DFT results

MgI2(01-11)/GaAs(100) interface, fit 4 by r2SCAN+rVV10 with HSE06 band edges → valence offset (film less substrate) -1.59 eV, conduction offset (film less substrate) 1.24 eV
Fm-3m Xe(100) on I4/mmm Sr4As2O(001) by r2SCAN+rVV10 with HSE06 band edges → valence offset (film less substrate) -4.57 eV, conduction offset (film less substrate) 0.652 eV
RbAu(110)/KSmS2(10-14) interface by r2SCAN+rVV10 with HSE06 band edges (remark: 4f levels left out) → valence offset (film less substrate) 1.64 eV, conduction offset (film less substrate) -1.27 eV
WS2(0001)/MgO2H2(0001) interface by r2SCAN+rVV10 with HSE06 band edges → valence offset (film less substrate) 0.518 eV, conduction offset (film less substrate) -4.52 eV
Ta3N5(110)/WO3(001) interface by r2SCAN+rVV10 with HSE06 band edges → valence offset (film less substrate) 1.84 eV, conduction offset (film less substrate) 2.41 eV
HfS2(0001)/Cu2MgSiS4(010) interface by r2SCAN+rVV10 with HSE06 band edges → valence offset (film less substrate) -0.931 eV, conduction offset (film less substrate) -2.19 eV
Sb2Se3(100)/TiO2(112) (I41/amd) interface by r2SCAN+rVV10 with dielectric-dependent hybrid r2SCAN band edges (remark: this method missed its lab check) → valence offset (film less substrate) 2.98 eV, conduction offset (film less substrate) 0.44 eV; vs experimental value: the interface of TiO2 with Sb2Se3: conduction band offset 0.74 eV (Sb2Se3's edge is the higher, film, from valence band offset and separately derived band gaps, HAXPES Kraut method)
Pnma Sb2S3(100) on I41/a CaWO4(001) by r2SCAN+rVV10 with HSE06 band edges → valence offset (film less substrate) 2.68 eV, conduction offset (film less substrate) -1.12 eV